strained cells' levels (r2SCAN, without spin-orbit coupling) predicts that olivine magnesium orthogermanate (temperature: 300, bands: hse06, carriers: electrons, doping: 19) has a deformation potential Ξ of the conduction band of 3.2 eV.